DFT results

MgO (magnesium oxide), interstitial fluorine (F$_{i}$) diffusion, charge state +1
functional: DFT (r2SCAN)
remark: At the highest saddle the closed shell isn't the lowest electronic state
migration barrier (in all three dimensions): 2.46 eV

CaB$_{2}$C$_{2}$ (I4/mcm), (001) surface plane
functional: DFT (r2SCAN)
remark: may be polar
surface energy: 1.9 J/m²